First-principles data

- calcium magnesium nickel oxide (CaMg6NiO8) (#123): r²SCAN+U hydrostatic pressure coefficient of the energy gap 6.9 meV/GPa, theoretical band gap volume deformation potential -1.10 eV, logarithmic derivative of the magnetic moment with respect to volume 0.05, B 159 GPa
- RuO(SO4) (#15): r²SCAN hydrostatic pressure coefficient of the energy gap 1.1 meV/GPa, theoretical band gap volume deformation potential -0.07 eV, theoretical V(∂Eg^dir/∂V) 0.36 eV, logarithmic derivative of the magnetic moment with respect to volume 0.34, B 64.9 GPa
- barium gallium antimonide (Ba3Ga2Sb4) (#15): r²SCAN+rVV10 hydrostatic pressure coefficient of the energy gap -16.2 meV/GPa, theoretical band gap volume deformation potential 0.56 eV, theoretical V(∂Eg^dir/∂V) 0.34 eV, B 34.7 GPa
- VCl3·6H2O (#14): r²SCAN+U+rVV10 hydrostatic pressure coefficient of the energy gap 6.8 meV/GPa, theoretical band gap volume deformation potential -0.15 eV, theoretical V(∂Eg^dir/∂V) -0.12 eV, logarithmic derivative of the magnetic moment with respect to volume -0.01, B 21.2 GPa
- silver indium fluoride (Ag4InF7) (#2): r²SCAN hydrostatic pressure coefficient of the energy gap -17.0 meV/GPa, theoretical band gap volume deformation potential 0.56 eV, theoretical V(∂Eg^dir/∂V) 0.14 eV, B 33.1 GPa
- Sr2AuP (P21/m): r²SCAN+rVV10 hydrostatic pressure coefficient of the energy gap -44.2 meV/GPa, theoretical band gap volume deformation potential 2.13 eV, theoretical V(∂Eg^dir/∂V) 2.10 eV, B 48.2 GPa
- cesium gadolinium silver selenide (CsGd2Ag3Se5) (#63): r²SCAN+rVV10 hydrostatic pressure coefficient of the energy gap 10.8 meV/GPa, theoretical band gap volume deformation potential -0.52 eV, theoretical V(∂Eg^dir/∂V) -0.52 eV, logarithmic derivative of the magnetic moment with respect to volume 0.01, B 47.8 GPa
- Ba5As2OSe (#36): r²SCAN+rVV10 hydrostatic pressure coefficient of the energy gap -23.1 meV/GPa, theoretical band gap volume deformation potential 0.71 eV, theoretical V(∂Eg^dir/∂V) 0.71 eV, B 30.7 GPa